DFT results

| crystal | space group | functional | share of electron resistivity from LA and TA phonon scattering (nearest 5%) [%] | electron momentum relaxation time [fs] | mobility of electrons along the most favourable axis, calculated with full matrix elements [cm²/Vs] | n-type Seebeck coefficient magnitude predicted by that model for 10¹⁸ carriers/cm³ [μV/K] | conduction-band density-of-states mass from the HSE06 band structure [mₑ] | relative contribution of acoustic modes to the resistivity of holes, to the nearest 5% [%] |
|---|---|---|---|---|---|---|---|---|
| trigonal Mg₂CaSb₂ | #164 | PBEsol, with HSE06's band energies | 15 | 24 | 180 | 450 | 0.98 | 0.00 |